compound & space group & system & experimental value & method & result \\
\hline
Cs3NaGe4 & Cmcm & - & - & r2SCAN meta-GGA & density ρ 4.09 g/cm3; signed distance to the hull of all other phases (positive above) -6 meV atom⁻¹; E_coh 2.63 eV per atom \\
Cs3CoS3 & Cmcm & - & - & DFT (PBEsol) & density ρ 3.61 g/cm3 \\
CoMnF8 & Imm2 & - & - & r²SCAN+U & density ρ 3.96 g/cm3; signed distance to the hull of all other phases (positive above) 34 meV atom⁻¹ \\
LaCoC2 & Cc & - & - & r2SCAN meta-GGA & density ρ 6.82 g/cm3; signed distance to the hull of all other phases (positive above) -65 meV atom⁻¹; E_coh 6.28 eV per atom; DOS at the Fermi level 0.08 per eV per atom \\
LiLuSiSe4 & Pmn2_1 & - & - & r²SCAN+rVV10 & density ρ 5.09 g/cm3; signed distance to the hull of all other phases (positive above) 203 meV atom⁻¹; E_coh 4.22 eV per atom \\
K3Pd2F12 & P-4m2 & - & - & r2SCAN meta-GGA & density ρ 3.33 g/cm3; signed distance to the hull of all other phases (positive above) 22 meV atom⁻¹; E_coh 3.31 eV per atom; DOS at the Fermi level 0.71 per eV per atom \\
CsAu2Sb & I41/amd & - & - & r2SCAN meta-GGA & density ρ 6.89 g/cm3; E_coh 2.89 eV per atom \\
ZrSb3 & Im-3m & - & - & r²SCAN+rVV10 & density ρ 6.81 g/cm3; signed distance to the hull of all other phases (positive above) 424 meV atom⁻¹; E_coh 3.66 eV per atom; DOS at the Fermi level 0.86 per eV per atom \\
KCuS & P4/nmm & - & - & r²SCAN+rVV10 & density ρ 3.76 g/cm3; signed distance to the hull of all other phases (positive above) 100 meV atom⁻¹; E_coh 3.47 eV per atom \\
Rb4I3Cl & Pm-3m & - & - & DFT (PBEsol) & density ρ 3.430 g/cm3; nearest-neighbor distance averaged over all atoms 3.580 Å; cell parameter a 7.160 Å; mean Cl–neighbor distance (6 nearest neighbors) 3.580 Å; mean I–neighbor distance (6 nearest neighbors) 3.580 Å \\
Li2PdCl6 & C2/m & - & - & r²SCAN+rVV10 & density ρ 2.96 g/cm3; signed distance to the hull of all other phases (positive above) -50 meV atom⁻¹; E_coh 3.04 eV per atom \\
BaNi2Sb2 & I4/mmm & - & - & r²SCAN+rVV10 & density ρ 7.36 g/cm3; signed distance to the hull of all other phases (positive above) 19 meV atom⁻¹; E_coh 4.12 eV per atom; DOS at the Fermi level 0.52 per eV per atom \\
YNi4B & Imma & - & - & r2SCAN meta-GGA & density ρ 7.67 g/cm3; E_coh 5.27 eV per atom; DOS at the Fermi level 0.473 per eV per atom \\
KLa2PaO6 & P6_3/mmc & - & - & r2SCAN meta-GGA & density ρ 6.60 g/cm3; signed distance to the hull of all other phases (positive above) 23 meV atom⁻¹; E_coh 6.73 eV per atom \\
half-Heusler MnPtBi & - & - & - & DFT (PBE) & density ρ 11.57 g/cm3; signed distance to the hull of all other phases (positive above) 181 meV atom⁻¹; E_coh 4.12 eV per atom; DOS at the Fermi level 0.33 per eV per atom \\
Bi2MgTe4 & R-3m & - & - & r²SCAN+rVV10 & density ρ 6.86 g/cm3; signed distance to the hull of all other phases (positive above) 12 meV atom⁻¹; E_coh 2.89 eV per atom \\
Ag2MgTe2 & P-3m1 & - & - & r²SCAN+rVV10 & density ρ 6.63 g/cm3; signed distance to the hull of all other phases (positive above) 41 meV atom⁻¹; E_coh 3.05 eV per atom \\
KGe2N3 & Cmc21 & - & - & r2SCAN meta-GGA & density ρ 4.80 g/cm3; signed distance to the hull of all other phases (positive above) -69 meV atom⁻¹; E_coh 4.09 eV per atom \\
Ta2ReB2 & P4/mbm & - & - & r2SCAN meta-GGA & density ρ 15.89 g/cm3; signed distance to the hull of all other phases (positive above) -37 meV atom⁻¹; E_coh 7.94 eV per atom; DOS at the Fermi level 0.29 per eV per atom \\
Li2CrCl4 & C2/m & - & - & r²SCAN+U & density ρ 2.48 g/cm3; signed distance to the hull of all other phases (positive above) 7 meV atom⁻¹ \\
3C-silicon carbide & F-43m & - & density = 3.2 g/cm³ (3C, 300 K), cohesive energy = 1185 kJ/mol, or 6.141 eV per atom (zinc blende) & r²SCAN+rVV10 & density ρ 3.23 g/cm3; signed distance to the hull of all other phases (positive above) -324 meV atom⁻¹; E_coh 6.59 eV per atom \\
SrCu2Si2 & I4/mmm & - & - & r2SCAN meta-GGA & density ρ 5.21 g/cm3; E_coh 4.16 eV per atom; DOS at the Fermi level 0.31 per eV per atom \\
Sr12Pd7 & P-6 & - & - & r2SCAN meta-GGA & density ρ 4.92 g/cm3; signed distance to the hull of all other phases (positive above) 77 meV atom⁻¹; E_coh 3.07 eV per atom; DOS at the Fermi level 0.54 per eV per atom \\
Ca2Zn & Pnma & - & - & r²SCAN+rVV10 & density ρ 2.50 g/cm3; E_coh 2.19 eV per atom \\
CrV2N3 & R-3m & - & - & DFT (PBE) & density ρ 6.39 g/cm3; signed distance to the hull of all other phases (positive above) 30 meV atom⁻¹; E_coh 6.04 eV per atom; DOS at the Fermi level 0.33 per eV per atom \\
As2S3 (arsenic trisulfide) & Cm & - & As2S3 (monoclinic, P21/c): density = 3.43 g/cm³; As2S3 (phase not stated): cohesive energy = 3.32 eV per atom (heats of formation) & r²SCAN+rVV10 & density ρ 3.17 g/cm3; signed distance to the hull of all other phases (positive above) 33 meV atom⁻¹; E_coh 3.21 eV per atom \\
ScW2 & Fd-3m & - & - & DFT (PBE) & density ρ 12.28 g/cm3; signed distance to the hull of all other phases (positive above) 49 meV atom⁻¹; E_coh 6.92 eV per atom; DOS at the Fermi level 1.09 per eV per atom \\
Rb2ReBr6 & Fm-3m & - & - & r²SCAN+rVV10 & density ρ 4.91 g/cm3; signed distance to the hull of all other phases (positive above) -122 meV atom⁻¹; E_coh 3.28 eV per atom \\
CoGe (cobalt monogermanide) & Pnma & spin-unpolarized & CoGe (Ni3Sn4 type, C2/m): density = 8.24 g/cm³ (pycnometric) & r2SCAN meta-GGA & density ρ 8.51 g/cm3; E_coh 4.35 eV per atom; DOS at the Fermi level 0.726 per eV per atom \\
La2CuGa3 & P6/mmm & - & - & r²SCAN+rVV10 & density ρ 6.64 g/cm3; signed distance to the hull of all other phases (positive above) 27 meV atom⁻¹; E_coh 4.25 eV per atom; DOS at the Fermi level 0.61 per eV per atom \\
KH2Cl3 & Imm2 & - & - & r²SCAN+rVV10 & density ρ 1.84 g/cm3; signed distance to the hull of all other phases (positive above) 8 meV atom⁻¹; E_coh 2.79 eV per atom \\
Mn4Sb3Te & P-6m2 & - & - & r2SCAN meta-GGA & density ρ 6.56 g/cm3; signed distance to the hull of all other phases (positive above) 43 meV atom⁻¹; E_coh 3.13 eV per atom; DOS at the Fermi level 0.37 per eV per atom \\